Computed values

When K3AgZn2Se4 [Cm] is calculated with PET-MAD-S 1.6 (machine-learned potential) (remark: without LO-TO splitting), the top optical phonon is 238 cm⁻¹.

We ran PET-OMat-S (machine-learned potential) on In3GaP3Sb [R3m] (-3% uniaxial strain along [1-100]) (remark: without LO-TO splitting) and found that its top optical phonon is 335 cm⁻¹.

We ran hybrid DFT (HSE06) on B2 NiMn (-1.6% uniaxial strain along [110]) (remark: without LO-TO splitting) and found that its top optical phonon is 266 cm⁻¹.

When MgPt2Al [P4/mmm] is calculated with DFT (LDA) (remark: without LO-TO splitting), the top optical phonon is 345 cm⁻¹.

We ran HSEsol on EuF2 [Fm-3m] (remark: without LO-TO splitting) and found that its top optical phonon is 288 cm⁻¹.

When BeHg4S5 [I-4] is calculated with PET-OMAD-S+D3(BJ) (machine-learned potential) (remark: without LO-TO splitting), the top optical phonon is 528 cm⁻¹.

We ran r2SCAN0 on TlBH4 [P42/nmc] (remark: without LO-TO splitting) and found that its top optical phonon is 2349 cm⁻¹.

We ran MACE-MPA-0 (machine-learned potential) on W5MoN6 [P-6m2] (remark: without LO-TO splitting) and found that its top optical phonon is 582 cm⁻¹.

When Cu2HgBrCl2I [P1] (+1.6% biaxial strain in the (001) plane) is calculated with PET-OMat-S (machine-learned potential) (remark: without LO-TO splitting), the top optical phonon is 222 cm⁻¹.

We ran DFT (r2SCAN) on NaHClBr [Cm] (-0.75% biaxial strain in the (100) plane) (remark: without LO-TO splitting) and found that its top optical phonon is 1347 cm⁻¹.

When Cd5Sn3Se8 [R-3m] (+3% biaxial strain in the (0001) plane, other dimensions held) is calculated with DFT-PBEsol (remark: without LO-TO splitting), the top optical phonon is 139 cm⁻¹.

We ran PET-OMat-S (machine-learned potential) on Ti2PdCoZn2In2 [P-4m2] (remark: without LO-TO splitting) and found that its top optical phonon is 258 cm⁻¹.

When Mg4Sb2O [I4/mmm] is calculated with MACE-MPA-0 (machine-learned potential) (remark: without LO-TO splitting), the top optical phonon is 316 cm⁻¹.

When δ-Pd2Al3 (+1% biaxial strain in the (11-20) plane) is calculated with PET-OMat-S (machine-learned potential) (remark: without LO-TO splitting), the top optical phonon is 312 cm⁻¹.

When C5H5I3GaN [P2_1/c] is calculated with HSE06+D3(BJ) (remark: without LO-TO splitting), the top optical phonon is 3229 cm⁻¹.

When VCr3 [Immm] is calculated with MACE-MPA-0 (machine-learned potential) (remark: without LO-TO splitting), the top optical phonon is 341 cm⁻¹.